DFT results

Ti8C3N4 (C2/m) by a learned potential, quasi-harmonic to first order, at constant pressure, without any electrons' part, on a structure that the potential relaxed and DFT didn't → heat capacity at constant pressure at 300 K by a learned potential 267 J/(mol K)
MgAl2S4 (Cmcm) by a learned potential, quasi-harmonic to first order, at constant pressure, without any electrons' part, on a structure that the potential relaxed and DFT didn't → heat capacity at constant pressure at 300 K by a learned potential 147.7 J/(mol K)
rhombohedral MgZnTi2O6 (R3) by a learned potential, quasi-harmonic to first order, at constant pressure, without any electrons' part, on a structure that the potential relaxed and DFT didn't → heat capacity at constant pressure at 300 K by a learned potential 187 J/(mol K)
orthorhombic Fe2Co7Al2B8 (Immm) by a learned potential, quasi-harmonic to first order, at constant pressure, without any electrons' part, on a structure that the potential relaxed and DFT didn't → heat capacity at constant pressure at 300 K by a learned potential 355 J/(mol K)
TaPt3 (Pmmn) by a learned potential, quasi-harmonic to first order, at constant pressure, on a structure that the potential relaxed and DFT didn't → heat capacity at constant pressure at 300 K by a learned potential 98.0 J/(mol K)
monoclinic Sc2ZrS5 (C2/m) by a learned potential, quasi-harmonic to first order, at constant pressure, without any electrons' part, on a structure that the potential relaxed and DFT didn't → heat capacity at constant pressure at 300 K by a learned potential 179.2 J/(mol K)
cubic PtAu7 (Fm-3m) by a learned potential, quasi-harmonic to first order, at constant pressure, without any electrons' part, on a structure that the potential relaxed and DFT didn't → heat capacity at constant pressure at 300 K by a learned potential 200.8 J/(mol K)
Lu2BiO2 (I4/mmm) by a learned potential, quasi-harmonic to first order, at constant pressure, without any electrons' part, on a structure that the potential relaxed and DFT didn't → heat capacity at constant pressure at 300 K by a learned potential 107.5 J/(mol K)
Co2FeGe (Fm-3m) by a learned potential, quasi-harmonic to first order, at constant pressure, without any electrons' part, on a structure that the potential relaxed and DFT didn't → heat capacity at constant pressure at 300 K by a learned potential 93.2 J/(mol K)
cubic Cs2CaHgF6 (Fm-3m) by a learned potential, quasi-harmonic to first order, at constant pressure, on a structure that the potential relaxed and DFT didn't → heat capacity at constant pressure at 300 K by a learned potential 234 J/(mol K)
orthorhombic RbCuO2 (Cmcm) by a learned potential, quasi-harmonic to first order, at constant pressure, without any electrons' part, on a structure that the potential relaxed and DFT didn't → heat capacity at constant pressure at 300 K by a learned potential 81.2 J/(mol K)
cubic zinc selenide (ZnSe) by a learned potential, quasi-harmonic to first order, at constant pressure, without any electrons' part, on a structure that the potential relaxed and DFT didn't → heat capacity at constant pressure at 300 K by a learned potential 47.4 J/(mol K) [measured: heat capacity = 49 J/(mol K) (sphalerite)]
wurtzite cadmium telluride (CdTe) (P63mc) by a learned potential, quasi-harmonic to first order, at constant pressure, on a structure that the potential relaxed and DFT didn't → heat capacity at constant pressure at 300 K by a learned potential 48.8 J/(mol K) [measured: CdTe (cubic, F-43m): heat capacity = 50.4 J/(mol K)]
rhombohedral Hf4Ru5Si (R-3m) by a learned potential, quasi-harmonic to first order, at constant pressure, without any electrons' part, on a structure that the potential relaxed and DFT didn't → heat capacity at constant pressure at 300 K by a learned potential 237 J/(mol K)
rhombohedral Hf4CN3 (R-3m) by a learned potential, quasi-harmonic to first order, at constant pressure, without any electrons' part, on a structure that the potential relaxed and DFT didn't → heat capacity at constant pressure at 300 K by a learned potential 157.6 J/(mol K)
L12 ZrIr3 by a learned potential, quasi-harmonic to first order, at constant pressure, on a structure that the potential relaxed and DFT didn't → heat capacity at constant pressure at 300 K by a learned potential 96.4 J/(mol K)
rhombohedral ZrNb3C4 (R-3m) by a learned potential, quasi-harmonic to first order, at constant pressure, without any electrons' part, on a structure that the potential relaxed and DFT didn't → heat capacity at constant pressure at 300 K by a learned potential 148.0 J/(mol K)
orthorhombic ZnTi4N3 (Cmcm) by a learned potential, quasi-harmonic to first order, at constant pressure, on a structure that the potential relaxed and DFT didn't → heat capacity at constant pressure at 300 K by a learned potential 155.2 J/(mol K)